Calculated properties

crystal, symmetry, functional, remark, result
orthorhombic Cu₂Nd₂O₅, Pbam, r2SCAN+U, -, unit cell volume (Z = 4) 439.9 Å³
rhombohedral CNNbTi, R3m, DFT-PBEsol, -, "unit cell volume (hexagonal axes, Z = 3) 122.6 Å³"
InGaPSb, R3m, PBE+D3(BJ), -, "unit cell volume (hexagonal axes, 12 atoms) 330.1 Å³"
chalcopyrite cadmium germanium arsenide, -, DFT-HSE06, -, unit cell volume (Z = 4) 405.3 Å³
hexagonal C₂GaMo₄Ni, P6̄m2, DFT-r2SCAN, -, unit cell volume 103.3 Å³; number of atoms in the cell 8
tetragonal Ge₃MnNi₄, I4/mmm, DFT-PBE, doubtful, unit cell volume (16 atoms) 196.7 Å³; volume per atom 12.30 Å³
orthorhombic Fe₁₀Mo₂Nd, Immm, DFT-r2SCAN, -, unit cell volume 361.9 Å³; number of formula units Z 2
orthorhombic Au₂B₂Ni₂Rh, Pbam, DFT-PBE, -, unit cell volume 173.5 Å³; number of formula units Z 2
tetragonal BiIn₃, P4/mmm, r2SCAN+rVV10, -, unit cell volume (Z = 1) 110.6 Å³
MnPt4Zn3, Pmmm, DFT-HSE06, -, unit cell volume 116.2 Å³; number of atoms in the cell 8
trigonal Mo₁₉N₂₇, P31m, DFT-r2SCAN, -, unit cell volume (Z = 1) 459.5 Å³
rhombohedral AsTe₂Zr₂, R3̄m, r2SCAN+rVV10, -, "unit cell volume (hexagonal axes, Z = 3) 392.7 Å³"
chalcopyrite copper aluminum ditelluride, -, PET-OMat-S (machine-learned potential), -, unit cell volume (16 atoms) 447.6 Å³
trigonal N₃TaVZr, P3, DFT-PBEsol, -, unit cell volume (Z = 2) 131.2 Å³
rhombohedral Hf₂S₁₀TiZr₂, R3̄m, DFT-PBEsol, -, unit cell volume (hexagonal axes) 804.6 Å³; number of atoms in the cell 45
monoclinic AlFe₃Pt₈, C2/m, DFT-r2SCAN, -, unit cell volume (24 atoms) 346.6 Å³; volume per atom 14.44 Å³
trigonal Ag₂BaCaZn₂, P3̄m1, DFT-r2SCAN, -, unit cell volume 152.9 Å³; number of formula units Z 1
LiAgS, Fddd, DFT-r2SCAN, -, unit cell volume (48 atoms) 903.4 Å³
scheelite-type calcium tungstate, -, DFT-PBEsol, -, unit cell volume (24 atoms) 308.2 Å³
HfFeRh4Zn2, P4/mmm, DFT-r2SCAN, -, unit cell volume (8 atoms) 113.3 Å³; volume per atom 14.16 Å³
trigonal As₃Ga₄P, P3m1, DFT-PBE, -, unit cell volume 186.3 Å³; number of formula units Z 1; volume per atom 23.29 Å³
orthorhombic AlGa₃P₂Sb₂, Amm2, DFT-PBE, -, unit cell volume (16 atoms) 403.0 Å³
hexagonal germanium telluride, P6₃/mmc, LAK, -, unit cell volume 116.3 Å³; number of atoms in the cell 4
HgZnSTe, P3m1, PBE+D4, -, unit cell volume 108.1 Å³; number of atoms in the cell 4